Calculated properties

the aluminum phosphate-31(022̄1) surface (R3̄) (terminated by half a layer of O over O, half a layer of O and O, from the bulk band edges) was studied in HSE06, where its surface ionization potential (IP) equals 10.40 eV.
Within r2SCAN, the (0001) surface of Ca2Hf7O16 (R-3) (ending in 3 O over 3 Hf, from the bulk band edges) is found to have a surface ionization potential (IP) of 6.63 eV.
Within r2SCAN, the monoclinic Al₂Ga₄AuAg₂Li₃O₁₂(001) surface (C2/m) is found to have a surface ionization potential (IP) of 2.74 eV.
Within r2SCAN, the (100) surface of Zr6O11 (Pmm2) (ending in Zr3O5 over Zr3O6, from the bulk band edges) is found to have a surface ionization potential (IP) of 3.25 eV.
The (100) surface of C2H3CuN4S (P21/c) (ending in H (out of CH) over C (out of CH) and 2 H, from the bulk band edges) was studied in r2SCAN+rVV10, where its surface ionization potential (IP) equals 3.46 eV.
Within r2SCAN, the (010) surface of LiTiO(PO4) (Pnma) (ending in half a plane of Li over O, from the bulk band edges) is found to have a surface ionization potential (IP) of 6.95 eV.
The (013) surface of Ag2MgInF7 (Imma) (ending in 2 F over F, from the bulk band edges) was studied in r2SCAN, where its surface ionization potential (IP) equals 6.64 eV.
the rhombohedral PtMgBa₃O₆(011̄2) surface (R3̄c) (terminated by O over Ba, from the bulk band edges) was studied in HSE06, where its surface ionization potential (IP) equals 5.03 eV.
The (001) surface of Mg3Ta2O8 (C2/c) (ending in half a plane of Mg over 2 O, from the bulk band edges) was studied in HSE06, where its surface ionization potential (IP) equals 8.39 eV.
Within r2SCAN, the rhombohedral ScGaB₂O₆(101̄4) surface (R3̄) (terminated by O over O and ScGaB₂O₂, from the bulk band edges) is found to have a surface ionization potential (IP) of 7.90 eV.
Within r2SCAN+U, the monoclinic MnMgY₂O₆(311̄) surface (C2/m) (terminated by 2 O over O, from the bulk band edges) is found to have a surface ionization potential (IP) of 6.81 eV.
the tetragonal yttrium oxyfluoride(001) surface (P4/nmm) (terminated by F over Y, from the bulk band edges) was studied in r2SCAN, where its surface ionization potential (IP) equals 10.91 eV.
Within r2SCAN+rVV10, the orthorhombic Sr₃SbP(010) surface (Pnma) (terminated by half a layer of SrSb over Sr, from the bulk band edges) is found to have a surface ionization potential (IP) of 3.78 eV.
Within HSE06, the orthorhombic Fe₅CaO₇(001) surface (Cmcm) (terminated by Fe over O, from the bulk band edges) is found to have a surface ionization potential (IP) of 5.41 eV.
A sheet of PtSe2Br2 (C2/m) (3 layers) was studied in HLE17, where its surface ionization potential (IP) equals 7.64 eV.
Within HSE06, the monoclinic V₂ZnSrO₇(101̄) surface (P2₁/c) (terminated by O over ZnO and VO, from the bulk band edges) is found to have a surface ionization potential (IP) of 8.22 eV.